Calculated properties

the study of a defect (r2SCAN+rVV10, along one configuration coordinate) gives P incorporated on the S sublattice in hafnium disulfide (HfS$_{2}$) (space group P$\bar{3}$m1) a width of the acceptor-related luminescence band at room temperature of 0.39 eV and a defect electron-phonon coupling strength (Huang-Rhys S) of 19.3. r2SCAN meta-GGA gives P incorporated on the S sublattice in AlGaCuRbS$_{4}$ (space group C2/c) a width of the acceptor-related luminescence band at room temperature of 0.33 eV. the study of a defect (r2SCAN+rVV10, along one configuration coordinate) gives As incorporated on the Se sublattice in Be$_{3}$CdSe$_{4}$ (space group I$\bar{4}$2m) a width of the acceptor-related luminescence band at room temperature of 0.36 eV and a defect electron-phonon coupling strength (Huang-Rhys S) of 8.9.